Computed values

Q: What does DFT-r2SCAN give for tetragonal gadolinium niobate (remark: without LO-TO splitting)?
A: The top optical phonon is 803 cm-1.